Computed values

monoclinic ZrO2, Ta-vacancy pair (Ta_Zr–V_Zr) by r2SCAN meta-GGA (remark: the host may rearrange around Ta_Zr–v_Zr(0)) → metastable acceptor ionization energy (0/-) 1.07 eV
monoclinic OsO4 (No. 15) by r2SCAN+rVV10 → splitting of the top two valence bands 0.00 eV
Mn2Os7 (P-3m1) by r2SCAN meta-GGA → total magnetic moment per atom 0.3 μB per atom
monoclinic Rb2SnAsH (No. 11) by r2SCAN with spin–orbit coupling → spin-orbit-induced spin splitting in the valence band 0.00 meV, valence-band spin-splitting coefficient α 0.00 eV Å, conduction band spin-splitting energy 0.00 meV, spin-splitting coefficient α for conduction electrons 0.00 eV Å
tetragonal BaIr2Sn2 (No. 139) by DFT (PBEsol) → lowest Γ-point phonon frequency excluding acoustic modes (imaginary reported as negative) 73.27 1/cm
monoclinic Li3CuS8 (No. 7) by r2SCAN meta-GGA → D_calc 2.68 g/cc, decomposition energy (negative if stable) 92 meV per atom, cohesive energy per atom 3.20 eV atom⁻¹, electronic DOS g(EF) 0.28 per eV per atom
orthorhombic BaSi2O5 by r2SCAN meta-GGA → distance between the nearest silicon and oxygen atoms 1.58 Å, distance between the nearest barium and oxygen atoms 2.73 Å
monoclinic Ag2TiF7 (No. 15) by r2SCAN meta-GGA → energy above the convex hull 33 meV per atom, cohesive energy per atom 4.10 eV atom⁻¹, D_calc 5.13 g/cc
troilite (FeS) (No. 190) by r2SCAN meta-GGA → antiferromagnetic-to-paramagnetic transition temperature 976 K, mean-field transition temperature TMF 1590 K, Curie–Weiss temperature -49 K, total magnon bandwidth W_mag 296 meV, maximum magnon propagation speed 47 km/s, lowest magnon velocity 39 km/s [experiment: Néel temperature 320 °C, or 593 K (troilite), Curie-Weiss temperature -917 K]
orthorhombic Rb4Mg2PbSn (No. 38) by r2SCAN meta-GGA → electric field gradient Vzz at Sn 2.54 ×10²¹ V/m², (Vxx − Vyy)/Vzz at the Sn site 0.87
InOCl/ZrS2 vdW heterojunction by HSE06 with r2SCAN's spin-orbit shift → computed Eg(ZrS2) 1.98 eV, computed Eg(InOCl) 4.25 eV
triclinic C32H22F10N2O6 (No. 2), F-site S, site 2i at 0.26 0.74 0.56 by r2SCAN+rVV10 with HSE06 band edges → E(+/0) - E_VBM 0.62 eV, donor ionization energy (+/0) 2.92 eV, acceptor ionization energy (0/-) 2.18 eV, E_CBM - E(0/-) 1.36 eV